We ran PBEsol on Pt₄Fe₄Ga intermetallic (I4/mmm) and found that its net moment is 1.30 μB/atom.
We ran LDA on IrCo₅ intermetallic (P6̄2m) and found that its net moment is 1.31 μB/atom.